First-principles data

vdW-DF2 run on BaCaO₆RaS in F4̄3m finished: lowest zone-center optical phonon frequency (negative if imaginary) = 113.0 1/cm
hybrid DFT (HSE06) run on epsilon-NTa in P6̄2m, at 2 GPa finished: lowest zone-center optical phonon frequency (negative if imaginary) = 154.8 1/cm
DFT (PBEsol) run on Cu₂GeSiSr in I4mm finished: lowest zone-center optical phonon frequency (negative if imaginary) = 74.36 1/cm, phonon-limited in-plane resistivity ρab at room temperature = 12.34 μΩ·cm, phonon resistivity ρph parallel to c at room temperature = 7.284 μΩ·cm, λ = 0.292, electronic mean free path ℓ at room temperature = 12.78 nm
DFT (r2SCAN) run on Li3MoO3F3 in R3, +2% biaxial strain in the (0001) plane, other dimensions held finished: lowest zone-center optical phonon frequency (negative if imaginary) = 151.2 1/cm, relative permittivity εr (electronic contribution, averaged over directions) = 2.788, static refractive index n(0) averaged over directions = 1.670, birefringence (ne − no) = -0.130